Calculated properties

- GaSc$_{4}$O (Cmcm): r2SCAN distance to the convex hull 99 meV per atom, cohesive energy per atom 4.90 eV/atom, DOS(E$_{F}$) 0.64 per eV per atom, band-structure Sommerfeld coefficient γ$_{band}$ 9.06 mJ/(mol K²), mass density 4.16 g/cc
- amorphous Si40Al31Hf29 oxynitride with 10% N: r2SCAN+rVV10 (remark: a learned potential made the glass) vibrational entropy at 300 K 1.89 k_B per atom, energy of zero-point motion 90.0 meV per atom
- Co$_{8}$W$_{3}$Ti (P$\bar{4}$m2): PBEsol+DMFT electronic specific heat coefficient 80.32 mJ/(mol K²)
- IrCo$_{2}$ (Immm): r2SCAN distance to the convex hull 54 meV per atom, cohesive energy per atom 5.47 eV/atom, DOS(E$_{F}$) 0.79 per eV per atom, band-structure Sommerfeld coefficient γ$_{band}$ 5.58 mJ/(mol K²), mass density 13.87 g/cc, ΔE$_{f}$ with SOC 0.050 eV/atom
- delta-TiCu (P4/mmm): PBEsol+DMFT electronic specific heat coefficient 8.218 mJ/(mol K²); vs measured: Cu0.5Ti0.5 (alloy, amorphous): Sommerfeld coefficient = 4.24 mJ/(mol K²) (melt-spun ribbon, pulse calorimetry)
- Pt$_{4}$Y$_{3}$Ge$_{4}$ (Immm): r2SCAN distance to the convex hull 46 meV per atom, cohesive energy per atom 5.66 eV/atom, DOS(E$_{F}$) 0.34 per eV per atom, band-structure Sommerfeld coefficient γ$_{band}$ 8.9 mJ/(mol K²), mass density 10.86 g/cc, ΔE$_{f}$ with SOC -1.043 eV/atom
- VZrN$_{2}$ (Pmma): PBEsol+DMFT electronic specific heat coefficient 14.748 mJ/(mol K²)
- GaPd$_{3}$Li (Cmcm): r2SCAN distance to the convex hull 0.0 meV per atom, cohesive energy per atom 3.95 eV/atom, DOS(E$_{F}$) 0.25 per eV per atom, band-structure Sommerfeld coefficient γ$_{band}$ 2.95 mJ/(mol K²), mass density 9.56 g/cc
- UHf2S6 (C2/m): r2SCAN+rVV10 distance to the convex hull 66 meV per atom, cohesive energy per atom 5.94 eV/atom, DOS(E$_{F}$) 0.28 per eV per atom, band-structure Sommerfeld coefficient γ$_{band}$ 5.85 mJ/(mol K²), mass density 5.99 g/cc, ΔE$_{f}$ with SOC -1.739 eV/atom
- Al$_{3}$Co (Pnma): r2SCAN C$_{v}$(50 K) 10.4 J/(mol K), C$_{v}$(100 K) 38.8 J/(mol K), C$_{v}$(200 K) 74.0 J/(mol K), C$_{v}$(298 K) 86.8 J/(mol K), C$_{v}$(600 K) 96.4 J/(mol K), C$_{v}$(1000 K) 98.4 J/(mol K)
- Ag$_{3}$NbMg$_{2}$ (P4/mmm): PBEsol+DMFT electronic specific heat coefficient 7.572 mJ/(mol K²)
- TaZrMn$_{2}$O$_{8}$ (Cmmm): r2SCAN+U distance to the convex hull 79 meV per atom, DOS(E$_{F}$) 0.15 per eV per atom, band-structure Sommerfeld coefficient γ$_{band}$ 4.3 mJ/(mol K²), mass density 6.35 g/cc, ΔE$_{f}$ with SOC -2.696 eV/atom
- YSb$_{2}$ (Cmce): r2SCAN+rVV10 distance to the convex hull 46 meV per atom, cohesive energy per atom 4.20 eV/atom, DOS(E$_{F}$) 0.24 per eV per atom, band-structure Sommerfeld coefficient γ$_{band}$ 1.74 mJ/(mol K²), mass density 6.67 g/cc, ΔE$_{f}$ with SOC -0.894 eV/atom
- CsTl$_{2}$C$_{2}$O$_{6}$ (P$\bar{1}$): r2SCAN distance to the convex hull 50 meV per atom, cohesive energy per atom 4.73 eV/atom, DOS(E$_{F}$) 0.14 per eV per atom, band-structure Sommerfeld coefficient γ$_{band}$ 3.7 mJ/(mol K²), mass density 5.54 g/cc, ΔE$_{f}$ with SOC -1.333 eV/atom
- NbBi$_{12}$O$_{20}$ (I23): r2SCAN distance to the convex hull 31 meV per atom, cohesive energy per atom 4.17 eV/atom, DOS(E$_{F}$) 0.15 per eV per atom, band-structure Sommerfeld coefficient γ$_{band}$ 11.9 mJ/(mol K²), mass density 8.84 g/cc, ΔE$_{f}$ with SOC -1.282 eV/atom
- spinel CdGa2O4 (Fd-3m): a learned potential, harmonic, at constant volume, without any electrons' part, on a structure that the potential relaxed and DFT didn't harmonic heat capacity at 298 K by a learned potential 133.0 J/(mol K); vs measured: heat capacity = 138.5 J/(mol K) (298 K)